Computed values

tetragonal MoPt3Zn2 [P4/mmm, No. 123] | DFT-LDA | cell volume (6 atoms) 84.40 Å³
tetragonal perovskite bismuth cobaltate | r2SCAN+U | cell volume (5 atoms) 66.00 Å³
tetragonal Rb2AuF4 [I4/mmm, No. 139] | r²SCAN | cell volume 282.0 Å³ | number of formula units Z 2
1T-TaS2 [P-3m1] | HSE06+D3(BJ) | cell volume (Z = 1) 53.90 Å³ | volume per atom 17.97 Å³
Co3GeSi2 [P21] | r²SCAN | cell volume 264.5 Å³ | number of formula units Z 4
tetragonal Zn2PtAg [P4/mmm, No. 123] | HSE | cell volume 60.99 Å³ | number of formula units Z 1
orthorhombic NaH2N [Pmmn, No. 59] | r2SCAN+D4 | cell volume (8 atoms) 74.05 Å³
tetragonal ordered Ga0.8Al0.2As [I-4, No. 82] | GGA-PBEsol | cell volume 454.8 Å³ | number of atoms in the cell 20